{"formula": "RbSr3BiO6", "sg": "R-3c, rhombohedral", "case": "element: Sr", "xc": "r²SCAN, harmonic", "root-mean-square displacement of Sr along one axis at 298 K by r2SCAN [Å]": 0.103}